Compound; Space group; Case; Functional; Remark; Result
CaCu; Cmcm, No. 63; fixed CaAu cell; HSE; -; frequency of the lowest Γ-point optical mode (negative values denote imaginary frequencies) 103.5 cm-1
Sr2Pd6Ge; Fm-3m, No. 225; -; r²SCAN; -; "wavelength of the dip in reflectivity 390 nm; reflectance at the dip 39 %"
HfTaCr; Imma; -; r²SCAN; -; "ε1 at 633 nm -0.86; imaginary part of the dielectric function at 633 nm 31"
BaLaAu2As2; P-3m1, No. 164; fixed BaLaNi2As2 cell; HSE; -; computed band gap 0.00 eV
HfPdZn; Cmcm; -; r²SCAN; -; "Zn–Zn nearest-neighbor distance 2.61 Å; shortest Pd–Zn bond length 2.71 Å; shortest Hf–Pd bond length 2.74 Å"
Tl2PdAs2Se5; C2/c, No. 15; (100) face; r²SCAN+rVV10; -; γ_surf 0.25 J/m2
TlSbP2Se6; P21, No. 4; -; r²SCAN+rVV10 and r²SCAN; signs depend on the cell's orientation; "piezo constant e34 0.04 C m⁻²; piezo constant e36 -0.05 C m⁻²"
AgVCl6; R-3; -; r²SCAN shifted to the HSE06 gap; -; "n∞ 3.10; electronic part of the relative permittivity (εel) 9.63; index of refraction at 589 nm 2.09; Δn (long-wavelength limit) 0.164; double refraction for 589 nm light 0.511; direct absorption edge (α = 1 μm⁻¹) 1.29 eV"
Au2(SeO3)2(SeO4); Cmc21, No. 36; -; r²SCAN+rVV10; -; "elastic shear modulus 21 GPa; Young's modulus 53 GPa"
La2Cu4AuSn3; P-4m2, No. 115; -; r²SCAN; -; volume 20.9 Å³ per atom
Ni2Pt9CuZn3Al; Pmmm, No. 47; (101) face; r²SCAN; on the NiPt5ZnAl side of (101), with the saddle 0.17 eV below the gas; DFT-r2SCAN reaction barrier for H2O dissociation starting from the free molecule and clean surface 0.00 eV
CaY3Mn4O12; Pm; at 300 K; r²SCAN+U; -; "frequency at 50% cumulative lattice thermal conductivity 76 cm-1; frequency at 90% cumulative lattice thermal conductivity 262 cm-1"
In2Al5P3As4; R3m, No. 160; -4.5% strain applied along the [0001] axis; MGGAC; -; computed band gap 1.85 eV
WMo2S3Se3; Cm, No. 8; -; mTASK; -; reciprocal of the direction-averaged inverse hole effective mass 0.758 m₀
CoCu6; R-3m, No. 166; (10-11) face, t_film = 10.8 Å; GGA-PBEsol; -; net magnetization 0.23 μB per atom
Pnma antimony selenide (100) with a P-3m1 CaMg2Sb2(0001) overlayer; -; -; r²SCAN+rVV10; -; "interface separation energy 0.41 J/m2; shortest nearest-neighbour distance across the interface 2.63 Å; dipole-induced potential shift at the interface -0.46 eV"